First-principles data

| Compound | Symmetry | Case | Method | Remark | Result |
|---|---|---|---|---|---|
| Al2PtFe | Fm-3m | - | r²SCAN | - | mean Fe Bader volume 15.2 Å3; mean Pt Bader volume 27.1 Å3; mean Al Bader volume 5.3 Å3 |
| NiCa3 | Cmcm | - | r2SCAN+rVV10 | - | hyperbolic window width 0.00 eV; mean imaginary dielectric constant ε₂ due to interband transitions at wavelengths of 800 to 2500 nm 34 |
| Ru3Fe3La2CaSi6 | I-4m2 | double counting: fixed, bands: r2scan, kelvin: 600 | r2SCAN+DMFT at 600 K with a fixed double counting | - | magnetic-ion contribution to the states at the poorer edge of the DMFT gap (0 if there is no gap or a wide band sets it) 0.00 % |
| BiBaAsO6 | P312 | - | PBEsol | without LO-TO splitting | highest-frequency Γ mode without LO–TO splitting 634 cm-1 |
| SrNaP | P4/nmm | type: half-Heusler | BEEF-vdW | - | half-Heusler (C1_b) relative energy E_rel -19 meV/atom |
| TaLuPbCaO6 | P21 | - | r²SCAN | - | D_calc 8.65 g cm⁻³; decomposition energy (negative if stable) 18 meV/atom; crystal binding energy relative to isolated atoms 6.45 eV/atom |
| BaMnO3 (barium manganite) | P63mc | - | vdW-DF-cx | in its own antiferromagnetic order | net magnetic moment μ 0.0 μB per atom |
| OsNa2Br6 | P21/c | - | r2SCAN+rVV10 shifted to the HSE06 gap | - | calculated optical absorption onset relative to E_g 0.03 eV; direct absorption onset at α = 10 μm⁻¹ 1.62 eV; α_dir(589 nm) 7.2 per μm; theoretical maximum power conversion efficiency of a 0.5 μm thick solar cell from direct absorption 29.2 % |
| HgAg2GeSeS3 | Cm | holes | HSE06+SOC | - | maximum PF/τ at 300 K 18 ×10¹⁰ W/(m K² s); maximum PF/τ at 600 K 41 ×10¹⁰ W/(m K² s); maximum PF/τ at 900 K 57 ×10¹⁰ W/(m K² s) |
| Sr3Al3Si2VO14 | P321 | - | DD-r2SCANH | - | calculated band gap 4.7 eV |
| TiScAs | P4/nmm | - | r2SCAN+rVV10, for the best-conducting or the mean polarisation | above a zero of ε1 at 0.84 eV that is too damped to count | lowest plasmon energy (best-conducting or mean polarization) 17.93 eV |
| VBiS2 | P-1 | - | r²SCAN | - | mean Bi Bader volume 30.3 Å3; mean V Bader volume 9.5 Å3; mean S Bader volume 23.7 Å3 |
| Mo2La2C3 | C2/m | under biaxial strain of -1.5% in the (100) plane | SevenNet-0 (machine-learned potential) | - | energy relative to the unstrained structure 2.791 meV/atom; average of the two in-plane principal stresses (tension taken as positive) -1.888 GPa |
| AlWTi | Cmcm | - | PET-OMat-S (machine-learned potential) | - | lowest zone-center optical phonon frequency (negative if imaginary) 84.98 cm-1 |
| 4H-SiC | P63mc | interstitial P, in the growth that favours it most | r2SCAN with HSE06 band edges | further charges may be stable | ΔE_f(q = +3) with the Fermi energy at the VBM 4.87 eV; ΔE_f(q = +2) with the Fermi energy at the VBM 6.57 eV; ΔE_f(q = +1) with the Fermi energy at the VBM 7.07 eV; ΔE_f(q = 0) with the Fermi energy at the VBM 9.38 eV; ΔE_f(q = -1) with the Fermi energy at the VBM 11.65 eV; ΔE_f(q = -2) with the Fermi energy at the VBM 15.32 eV |
| Al2NP | R3m | - | PET-OMat-S (machine-learned potential) | - | formation energy per atom -0.7 eV/atom |